Computed values

compound & space group & case & theory & result \\
\hline
Mg$_{2}$AuAlSe$_{4}$ & I$\bar{4}$2m, no. 121 & conduction electrons & HSE06 + spin-orbit coupling & Seebeck coefficient at 900 K (doping 1e+18 per cm³) -418 μV/K; Seebeck coefficient at 900 K (doping 1e+19 per cm³) -227 μV/K; Seebeck coefficient at 900 K (doping 1e+20 per cm³) -81 μV/K \\
ZrTi2Nb & P4/mmm & - & r2SCAN & largest atomic moment 1.29 μB; magnetisation 0.00 T; size of the spin polarisation at Fermi level 0.00 %; lead of parallel spins over the best other order -103 meV per magnetic atom \\